Calculated properties

InTi4Te8 [R3m] was studied in hybrid DFT (HSE06), where its sizes of the largest moments within atomic spheres (Ti) equals 0.87 μB.

Within DFT (r2SCAN), CaMnO₄Sr [I4mm, No. 107] is found to have a largest spin moment on one atom of 2.523 μB.

Within DFT-PBEsol, NbO₁₅Sr₅V₃ [P3m1, No. 156] (remark: doubtful) is found to have a hole mass (harmonic mean over directions) of 1.546 m_e.

Within r²SCAN+rVV10, ScPSe2S2 [P-1] is found to have an elastic constant (C11) of 87.5 GPa, an elastic constant (C12) of 9.3 GPa, an elastic constant (C13) of 12.6 GPa, an elastic constant (C22) of 69.7 GPa, an elastic constant (C23) of 10.2 GPa and an elastic constant (C33) of 26.3 GPa.

The (102) surface of Y3SiH4 [P4/mmm] was studied in DFT (r2SCAN), where its work function equals 3.17 eV.

Within DFT (r2SCAN), AlCr₄CuSe₈ [F-43m, No. 216] is found to have a band centre from the valence band top (filled shells, Se 4p) of -3.14 eV.

Within a fit to the RPA's screening (on r²SCAN's bands), monoclinic gallium monotelluride is found to have an inverse range of the screening of 1.13 Å⁻¹.

F₁₅InZr₃ [R-3c, No. 167] was studied in DFT (r2SCAN), where its energy above hull equals 0.0 meV/atom, its cohesive energy equals 5.51 eV/atom and its density equals 4.73 g/cm³.

Within r²SCAN+rVV10, monolayer MoSSe (S side down)/Td-MoTe₂ is found to have a unrelaxed work of separation of 0.276 J/m², a spacing of 3.39 Å, a work function of the contact of 4.64 eV and a change of vacuum level on adding the sheet of -0.541 eV.

Ba₆I₃Te₂Tl [C2/m, No. 12] was studied in r²SCAN+rVV10, where its mean Bader basin volume (Tl) equals 61.9 Å³, its mean Bader basin volume (Ba) equals 31.7 Å³, its mean Bader basin volume (Te) equals 56.0 Å³ and its mean Bader basin volume (I) equals 55.6 Å³.

Ba₂CdTe₃ [Pnma, No. 62] was studied in hybrid DFT (HSE06), where its theoretical band gap equals 2.16 eV.

In₄Mg₂Nb [I4/mmm, No. 139] was studied in DFT (r2SCAN), where its unscreened plasma energy of free electrons equals 4.75 eV, its least unscreened plasma energy over polarisations equals 4.20 eV, its lowest plasmon equals 12.47 eV, its sunlight absorbed by an opaque piece equals 44 %, its daylight through a 10 nm film equals 21 % and its width of hyperbolic range equals 0.00 eV.